Calculated properties

Crystal & Symmetry & Functional & Result \\
\hline
nickelic oxide & Fdd2, orthorhombic & hybrid DFT (HSE06) & unit cell volume 351.2 Å³; number of atoms in the cell 40 \\
As2 O7 Si1 & P6$_{3}$/m, hexagonal & hybrid DFT (HSE06) & volume of the unit cell (20 atoms) 259.1 Å³; volume per atom 12.95 Å³ \\
MgSc2GeO6 & P21/c & rigid-ion Morse (force field) & cell volume (20 atoms) 208.8 Å³ \\
2H beta-gallium monoselenide & - & r2SCAN+D3(BJ)-ATM & conventional cell volume (8 atoms) 198.2 Å³ \\